* Na4CuO4 in I4/m, no. 87: r2SCAN+rVV10 energy of formation -1.23 eV per atom
* CuZr3S6 in P-31m, no. 162, without spin polarization: r2SCAN+rVV10 volume 19.9 Å³ per atom
* cubic perovskite cesium copper trichloride: r2SCAN+rVV10 density 4.30 g/cm³, cohesive energy 3.21 eV/atom, states at Fermi level 0.317 per eV per atom
* skippenite (Bi2Se2Te), nanosheet, 2-layer stack: PET-OMat-S+D3(BJ) (machine-learned potential) cleavage energy 0.35 J/m²
* InB3N4 in P-43m, +1.5% biaxial strain in the (001) plane: PBEsol density 5.206 g/cm³, mean distance to the nearest neighbour 1.709 Å, shortest distance from In to its first shell of neighbours 1.972 Å, longest distance from In to its first shell of neighbours 1.972 Å, strain normal to the (001) plane -1.238 %
* CoSBr in Pmmn, no. 59, nanosheet, 1-layer: rVV10 cleavage energy 0.37 J/m²
* CuAu-ordered Ga0.5Al0.5As in P-4m2, no. 115, ε_biax = +2.4% in the (110) plane, all other strains zero: HSE06 calculated band gap 1.49 eV
* BaMgTe2 in R-3m, no. 166: PBE volume 34.6 Å³ per atom
* TmAgTe2 in P63mc, no. 186: r2SCAN+rVV10 energy of formation -1.00 eV per atom
* MgSiF6 (magnesium hexafluorosilicate) in R-3, no. 148: r2SCAN+rVV10 (remark: without LO-TO splitting) top optical phonon 733 cm⁻¹
* ordered Cd0.5Zn0.5S0.5Se0.5 in R3m, no. 160, V_Cd⁰, 28-atom host supercell, chemical potentials taken from the elemental phases: revPBE (remark: doubtful: it includes the strain energy of another functional's geometry) defect formation energy 3.22 eV
* Rb3UTaO7 in Cmcm, no. 63: r2SCAN electronic permittivity 3.95, lowest optical vibration at Γ 52 cm⁻¹, highest vibration at Γ, with the longitudinal shift 849 cm⁻¹, lowest polar vibration 89 cm⁻¹, static birefringence 1.95